First-principles data

a-C₈₁H₁₉ (at.%, 2.482 g/cc)
functional: r²SCAN+rVV10
remark: a learned potential made the glass
Young modulus: 370.362 GPa
mean coordination: 3.417
mean bond distance: 1.488 Å
formation energy: 0.422 eV atom⁻¹
calculated pressure: 7.537 GPa

HfSe2 on Mo0.25W0.75Te2
functional: r²SCAN+rVV10 with HSE06 band edges
remark: unreliable, as it has next to no gap
conduction band lineup (top layer measured from the bottom layer): -1.05 eV

InLaS₃ (space group P2₁/m)
functional: r²SCAN+rVV10
electron effective mass m*: 1.00 mₑ

InV2O6 (space group P-1), at 300 K
functional: r²SCAN+U
cubic anharmonic force as a percentage of the harmonic force at classical thermal displacements: 15
percent 4-phonon contribution to τ⁻¹ of heat-carrying phonons: 6
coherence contribution to lattice thermal conductivity in percent: 13

naumannite (silver(I) selenide)
functional: DFT (r2SCAN)
elastic stiffness constant C11: 84.1 GPa
elastic stiffness constant C12: 62.4 GPa
elastic stiffness constant C13: 60.1 GPa
elastic stiffness constant C22: 97.3 GPa
elastic stiffness constant C23: 55.9 GPa
elastic stiffness constant C33: 66.2 GPa

AgSeO₃ (space group C2/m)
functional: r²SCAN+rVV10 and HSE06
static dielectric constant ε_0: 7.8

MgSr₂Se₃ (space group Immm)
functional: PET-MAD-S 1.6 (machine-learned potential)
Voigt–Reuss–Hill shear modulus: 30.13 GPa
aggregate Young's modulus Y (VRH): 75.21 GPa
Poisson's ratio (Voigt–Reuss–Hill average): 0.248
polycrystalline longitudinal sound velocity: 4.516 km s⁻¹
speed of sound (shear waves, polycrystal): 2.613 km s⁻¹
elastic-constant Debye temperature T_D: 286.5 K

Zr₂ScN₃ (space group Immm)
functional: DFT (r2SCAN)
R(450 nm): 10 %
R(550 nm): 86 %
R(633 nm): 91 %
R(650 nm): 91 %

BiInCoLa₄ (space group Cmcm)
functional: DFT (r2SCAN)
Bi 6p PDOS at E_F (states/eV/Bi atom): 0.082

SnZn₂ (space group Cmcm)
functional: DFT (r2SCAN)
Zn 3d PDOS per atom integrated over occupied states: 10
mean energy of the filled zinc 3d states measured from the Fermi level: -7.83 eV
Sn 5s PDOS per atom integrated over occupied states: 1.8
mean energy of the filled tin 5s states measured from the Fermi level: -7.10 eV
Sn 5p PDOS per atom integrated over occupied states: 3.2
mean energy of the filled tin 5p states measured from the Fermi level: -3.48 eV

ScGa(BO3)2 (space group R-3)
functional: DFT (r2SCAN)
max. principal κ_L (300 K, BTE, r2SCAN): 15.20 W/m·K

Al₃IrCa₃Ge₂ (space group P6̄2m)
functional: DFT (r2SCAN)
wavelength of the reflectance dip: 420 nm
reflectivity at the dip: 39 %